Ca<sub>2</sub>CoSbO<sub>6</sub> (P2<sub>1</sub>/c) | r2SCAN+U | rms displacement along one axis at 0 K (Ca) 0.048 Å | rms displacement along one axis at 0 K (Co) 0.038 Å | rms displacement along one axis at 0 K (Sb) 0.028 Å | rms displacement along one axis at 0 K (O) 0.056 Å
AlMoO4 (Cmmm) | r2SCAN+U | rms displacement along one axis at 0 K (Al) 0.044 Å | rms displacement along one axis at 0 K (Mo) 0.031 Å | rms displacement along one axis at 0 K (O) 0.051 Å
AuCrSe<sub>4</sub> (P2/m) | r2SCAN | rms displacement along one axis at 0 K (Au) 0.033 Å | rms displacement along one axis at 0 K (Cr) 0.043 Å | rms displacement along one axis at 0 K (Se) 0.042 Å
BiIn2S4 (P4/nnc) | r2SCAN+rVV10 | rms displacement along one axis at 0 K (Bi) 0.038 Å | rms displacement along one axis at 0 K (In) 0.045 Å | rms displacement along one axis at 0 K (S) 0.056 Å
HfTeSe (C2/m) | r2SCAN+rVV10 | rms displacement along one axis at 0 K (Hf) 0.035 Å | rms displacement along one axis at 0 K (Te) 0.037 Å | rms displacement along one axis at 0 K (Se) 0.041 Å
Sr<sub>3</sub>ZnNiO<sub>6</sub> (R-3c) | r2SCAN+U | rms displacement along one axis at 0 K (Sr) 0.038 Å | rms displacement along one axis at 0 K (Zn) 0.043 Å | rms displacement along one axis at 0 K (Ni) 0.033 Å | rms displacement along one axis at 0 K (O) 0.056 Å
SrMgB<sub>2</sub>O<sub>5</sub> (P2<sub>1</sub>/c) | r2SCAN | rms displacement along one axis at 0 K (Sr) 0.041 Å | rms displacement along one axis at 0 K (Mg) 0.050 Å | rms displacement along one axis at 0 K (B) 0.053 Å | rms displacement along one axis at 0 K (O) 0.059 Å
Ge<sub>3</sub>Si (P-4m2) | r2SCAN | rms displacement along one axis at 0 K (Ge) 0.040 Å | rms displacement along one axis at 0 K (Si) 0.048 Å